DFT results

According to phonons at Γ and the response to a field (r2SCAN+rVV10), LiZr2RhIrCuSn2 (space group R3m, No. 160) has a static permittivity, as AMSET was given it of 36.3 and a polar phonon's effective energy of 21 meV.
At the phonons at Γ and the response to a field (r2SCAN+rVV10) level, Na2CuSb (space group Cmcm) (temperature: 600, bands: hse06, carriers: holes, doping: 19) shows a static permittivity, as AMSET was given it of 15.4 and a polar phonon's effective energy of 19 meV.
At the phonons at Γ and the response to a field (r2SCAN+rVV10) level, cinnabar (mercury(II) sulfide) (temperature: 900, bands: hse06, carriers: electrons, doping: 19) shows a static permittivity, as AMSET was given it of 16.9 and a polar phonon's effective energy of 18 meV.
At the phonons at Γ and the response to a field (r2SCAN+rVV10) level, ScSI (space group Pmmn, No. 59) shows a static permittivity, as AMSET was given it of 11.3 and a polar phonon's effective energy of 38 meV.
At the phonons at Γ and the response to a field (r2SCAN) level, MgSnSb2 (space group I-42d) (temperature: 900, bands: hse06, carriers: electrons, doping: 19) shows a static permittivity, as AMSET was given it of 13.8 and a polar phonon's effective energy of 24 meV.
According to phonons at Γ and the response to a field (r2SCAN), alpha-Ga2O3 (space group R-3c) (temperature: 300, bands: hse06, carriers: electrons, doping: 19) has a static permittivity, as AMSET was given it of 14.2 and a polar phonon's effective energy of 79 meV.
At the phonons at Γ and the response to a field (r2SCAN+rVV10) level, silicon sesquitelluride (space group P6122, No. 178) shows a static permittivity, as AMSET was given it of 8.4 and a polar phonon's effective energy of 22 meV.
According to phonons at Γ and the response to a field (r2SCAN+U), Sc2MoO6 (space group P321, No. 150) (temperature: 900, bands: hse06, carriers: electrons, doping: 19) has a static permittivity, as AMSET was given it of 37.3 and a polar phonon's effective energy of 71 meV.
According to phonons at Γ and the response to a field (r2SCAN+rVV10), 1T-germanium disulphide (space group P-3m1, No. 164) has a static permittivity, as AMSET was given it of 16.0 and a polar phonon's effective energy of 42 meV.
According to phonons at Γ and the response to a field (r2SCAN), zinc-blende GaN (space group F-43m) (temperature: 300, bands: hse06, carriers: holes, doping: 19) has a static permittivity, as AMSET was given it of 9.9 and a polar phonon's effective energy of 91 meV.
At the phonons at Γ and the response to a field (r2SCAN+rVV10) level, In4S3 (space group Pnnm, No. 58) (temperature: 300, bands: hse06, carriers: holes, doping: 19) shows a static permittivity, as AMSET was given it of 24.9 and a polar phonon's effective energy of 20 meV.